DFT (r2SCAN) predicts that W2Ga5 (P4/mbm) has a CV,m at 50 K of 56.0 J/(mol K), a CV,m at 100 K of 119.0 J/(mol K), a CV,m at 200 K of 156.8 J/(mol K), a CV,m at 298 K of 165.9 J/(mol K), a CV,m at 600 K of 172.2 J/(mol K) and a CV,m at 1000 K of 173.6 J/(mol K).
DFT (r2SCAN) predicts that Li4(OH)3Cl (P21/m) has a CV,m at 50 K of 23 J/(mol K), a CV,m at 100 K of 63 J/(mol K), a CV,m at 200 K of 135 J/(mol K), a CV,m at 298 K of 179 J/(mol K), a CV,m at 600 K of 228 J/(mol K) and a CV,m at 1000 K of 244 J/(mol K).
r²SCAN+rVV10 predicts that Ba4As2Se (Fd-3m) has a CV,m at 50 K of 100.1 J/(mol K), a CV,m at 100 K of 147.7 J/(mol K), a CV,m at 200 K of 167.3 J/(mol K), a CV,m at 298 K of 171.5 J/(mol K), a CV,m at 600 K of 173.6 J/(mol K) and a CV,m at 1000 K of 174.3 J/(mol K).
DFT (r2SCAN) gives CaAu2F8 (P4/mcc) a CV,m at 50 K of 64 J/(mol K), a CV,m at 100 K of 126 J/(mol K), a CV,m at 200 K of 197 J/(mol K), a CV,m at 298 K of 229 J/(mol K), a CV,m at 600 K of 261 J/(mol K) and a CV,m at 1000 K of 270 J/(mol K).
r²SCAN+U gives Mg6ZnCoO8 (P4/mmm) a CV,m at 50 K of 14 J/(mol K), a CV,m at 100 K of 83 J/(mol K), a CV,m at 200 K of 230 J/(mol K), a CV,m at 298 K of 304 J/(mol K), a CV,m at 600 K of 371 J/(mol K) and a CV,m at 1000 K of 389 J/(mol K).
r²SCAN+rVV10 gives Pr3Au3Bi4 (I-43d) a CV,m at 50 K of 150 J/(mol K), a CV,m at 100 K of 216 J/(mol K), a CV,m at 200 K of 240 J/(mol K), a CV,m at 298 K of 245 J/(mol K), a CV,m at 600 K of 248 J/(mol K) and a CV,m at 1000 K of 249 J/(mol K).
DFT (r2SCAN) gives β-manganese sulfide (MnS) (F-43m) a CV,m at 50 K of 13.0 J/(mol K), a CV,m at 100 K of 26.4 J/(mol K), a CV,m at 200 K of 40.6 J/(mol K), a CV,m at 298 K of 45.2 J/(mol K), a CV,m at 600 K of 48.6 J/(mol K) and a CV,m at 1000 K of 49.4 J/(mol K). Measurements on MnS (alabandite, Fm-3m) find a heat capacity of 49.96 J/(mol K) (298 K).
r²SCAN+rVV10 gives CH4LiO3P (P21/c) a CV,m at 50 K of 22 J/(mol K), a CV,m at 100 K of 48 J/(mol K), a CV,m at 200 K of 89 J/(mol K), a CV,m at 298 K of 118 J/(mol K), a CV,m at 600 K of 173 J/(mol K) and a CV,m at 1000 K of 205 J/(mol K).
r²SCAN+U predicts that CoIrF6 (R-3) has a CV,m at 50 K of 31.2 J/(mol K), a CV,m at 100 K of 78.4 J/(mol K), a CV,m at 200 K of 136.8 J/(mol K), a CV,m at 298 K of 163.2 J/(mol K), a CV,m at 600 K of 188.8 J/(mol K) and a CV,m at 1000 K of 195.2 J/(mol K).
r²SCAN+rVV10 predicts that demicheleite-(I) (BiSI) (Pnma) has a CV,m at 50 K of 37.5 J/(mol K), a CV,m at 100 K of 55.5 J/(mol K), a CV,m at 200 K of 68.1 J/(mol K), a CV,m at 298 K of 71.7 J/(mol K), a CV,m at 600 K of 74.1 J/(mol K) and a CV,m at 1000 K of 74.4 J/(mol K).
DFT (r2SCAN) predicts that Pb2(CO3)Br2 (P4/mbm) has a CV,m at 50 K of 82.4 J/(mol K), a CV,m at 100 K of 120.0 J/(mol K), a CV,m at 200 K of 144.0 J/(mol K), a CV,m at 298 K of 156.8 J/(mol K), a CV,m at 600 K of 179.2 J/(mol K) and a CV,m at 1000 K of 190.4 J/(mol K).
DFT (r2SCAN) gives SrIn2O4 (Fd-3m) a CV,m at 50 K of 26.6 J/(mol K), a CV,m at 100 K of 65.8 J/(mol K), a CV,m at 200 K of 119.7 J/(mol K), a CV,m at 298 K of 144.2 J/(mol K), a CV,m at 600 K of 165.9 J/(mol K) and a CV,m at 1000 K of 171.5 J/(mol K).